Calculated properties

Q: What does r2SCAN give for Ga3Al2P3S3 (space group Pmm2)?
A: The highest thickness-shear piezoelectric coupling K² is 1.8 %, the largest thin-film piezoelectric coefficient e31,f is 0.23 C/m² and the max. energy harvesting FoM is 0.67 GPa.